Ga7Se10 [R32], F_{Se} center, position 9d, fractional coordinates 0.59, 0, 0, growth limit with the lowest E_form for this defect by r²SCAN+rVV10 with HSE06 band edges (remark: further charges may be stable) -> formation energy with Fermi level in mid gap 1.47 eV
Li2Se3Sn [Cc], Sb_{Sn} center, in the growth regime where the defect forms most readily by r²SCAN+rVV10 with HSE06 band edges -> formation energy with Fermi level in mid gap 0.69 eV
Lu2ZrO5 [Cmcm], interstitial Lu, in the growth that favours it most by r²SCAN with HSE06 band edges -> formation energy with Fermi level in mid gap -1.78 eV
MgSe2Zn [P-4m2], Mg_{Zn} center, in the growth regime where the defect forms most readily by r²SCAN+rVV10 with HSE06 band edges -> formation energy with Fermi level in mid gap -0.01 eV
BBiS4Sn [P2_1], Bi_{Sn} center, in the growth regime where the defect forms most readily by r²SCAN+rVV10 with HSE06 band edges (remark: further charges may be stable) -> formation energy with Fermi level in mid gap 0.34 eV
AgBi3O10P2 [P1], Ag_{i} center, reservoirs: phases into which the host would decompose by r²SCAN with HSE06 band edges -> formation energy with Fermi level in mid gap 2.03 eV
Tb3CuSnS7 (terbium copper tin sulfide) [P63], Tb-on-Sn antisite, in the growth that favours it most by r²SCAN with HSE06 band edges (remark: further charges may be stable) -> formation energy with Fermi level in mid gap 1.40 eV
AgZn3InS5 [P1], Zn on Ag's site, site 1a at 0.5 0.52 0.6, in the growth that favours it most by r²SCAN with HSE06 band edges -> formation energy with Fermi level in mid gap 0.12 eV